Crystal, Space group, Theory, Result
ordered Sr1.25Ca0.75Si, Pm, r²SCAN + SOC, valence spin splitting 4 meV; valence spin splitting coefficient α 0.15 eV Å; conduction spin splitting 0.00 meV
Al1 Ba3 Cl1 S4, Pnma, r²SCAN + SOC, valence spin splitting 0.00 meV; valence spin splitting coefficient α 0.00 eV Å; conduction spin splitting 0.00 meV; conduction spin splitting coefficient α 0.00 eV Å
Rb5Nb2S4Br9, Immm, r²SCAN + SOC, valence spin splitting 0.00 meV; valence spin splitting coefficient α 0.00 eV Å; conduction spin splitting 0.00 meV; conduction spin splitting coefficient α 0.00 eV Å
In2 S2 Se1 Si1, C2/m, r²SCAN + SOC, valence spin splitting 0.00 meV; valence spin splitting coefficient α 0.00 eV Å; conduction spin splitting 0.00 meV; conduction spin splitting coefficient α 0.00 eV Å
ordered K0.4Na0.6H, C2/m, r²SCAN + SOC, valence spin splitting 0.00 meV; valence spin splitting coefficient α 0.00 eV Å; conduction spin splitting 0.00 meV; conduction spin splitting coefficient α 0.00 eV Å
Ba3 H8 Mg1, P6_3mc, r²SCAN + SOC, valence spin splitting 0.00 meV; conduction spin splitting 0.00 meV
Cl7 In3 S1, P3m1, r²SCAN + SOC, valence spin splitting 3 meV; conduction spin splitting 0.00 meV
Mg(IO3)2·4H2O, P2_1/c, r²SCAN + SOC, valence spin splitting 0.00 meV; valence spin splitting coefficient α 0.00 eV Å; conduction spin splitting 0.00 meV; conduction spin splitting coefficient α 0.00 eV Å
Cd1 Mg1 P4 Si2, I-4, r²SCAN + SOC, valence spin splitting 0.00 meV; conduction spin splitting 0.00 meV
Br2 O3 Te1 Zn2, Pccn, r²SCAN + SOC, valence spin splitting 0.00 meV; valence spin splitting coefficient α 0.00 eV Å; conduction spin splitting 0.00 meV; conduction spin splitting coefficient α 0.00 eV Å
Au1 Br4 Rb1, P2_1/c, r²SCAN + SOC, valence spin splitting 0.00 meV; valence spin splitting coefficient α 0.00 eV Å; conduction spin splitting 0.00 meV; conduction spin splitting coefficient α 0.00 eV Å
double perovskite Ba2LuBiO6, -, r²SCAN + SOC, valence spin splitting 0.00 meV; valence spin splitting coefficient α 0.00 eV Å; conduction spin splitting 0.00 meV; conduction spin splitting coefficient α 0.00 eV Å
LaYS3, P21/m, r²SCAN + SOC, valence spin splitting 0.00 meV; valence spin splitting coefficient α 0.00 eV Å; conduction spin splitting 0.00 meV; conduction spin splitting coefficient α 0.00 eV Å
C4H7N3O2S, P2/c, r²SCAN + SOC, valence spin splitting 0.00 meV; valence spin splitting coefficient α 0.00 eV Å; conduction spin splitting 0.00 meV; conduction spin splitting coefficient α 0.00 eV Å
F5 Li2 Nb1 O1, C2, r²SCAN + SOC, valence spin splitting 0.00 meV; conduction spin splitting 0.00 meV
C21H14ClFO2, P-1, r²SCAN + SOC, valence spin splitting 0.00 meV; valence spin splitting coefficient α 0.00 eV Å; conduction spin splitting 0.00 meV; conduction spin splitting coefficient α 0.00 eV Å